DFT-r2SCAN run on Mo4Ni2C (space group Fd-3m) finished: Tc (μ* = 0.10) = 5.3 K, Tc (μ* = 0.16) = 2.3 K